Computed values

compound, space group, method, result
orthorhombic intermetallic Rb2CuBi, Cmcm, r2SCAN, volume of the conventional unit cell (Z = 4) 610.0 Å³
orthorhombic LiMg3SiAs, Pmm2, HSE06, volume of the conventional unit cell (Z = 1) 123.5 Å³
trigonal sodium barium indium telluride NaBaInTe2, P3m1, r²SCAN+rVV10, volume of the conventional unit cell (5 atoms) 196.2 Å³
CaAl2Te4, P4/nbm, GAM, volume of the conventional unit cell (Z = 2) 478.5 Å³
orthorhombic intermetallic SrMgNi, Pnma, PBE, volume of the conventional unit cell (Z = 4) 285.4 Å³
UAs2O6, P-3m1, r2SCAN, volume of the conventional unit cell (9 atoms) 106.8 Å³
rhombohedral RbGeCl3 (rubidium germanium chloride), R3c, rev-vdW-DF2, "volume of the conventional unit cell (hexagonal axes, 30 atoms) 885.6 Å³; volume per atom 29.52 Å³"
B2 cesium chloride, -, PBE, volume of the conventional unit cell 73.94 Å³; number of atoms in the cell 2; volume per atom 36.97 Å³
hexagonal intermetallic RaAu2, P6/mmm, PBE, volume of the conventional unit cell (Z = 1) 92.28 Å³; volume per atom 30.76 Å³
ScTiFe2C, P4/mmm, PET-OMat-S (machine-learned potential), volume of the conventional unit cell 62.39 Å³; number of atoms in the cell 5
rhombohedral Pa4CmO10, R-3m, r2SCAN, volume of the conventional unit cell (hexagonal axes) 611.5 Å³; number of atoms in the cell 45
hexagonal intermetallic Sc3Pt2Sn3, P-62m, r2SCAN, volume of the conventional unit cell (Z = 1) 163.1 Å³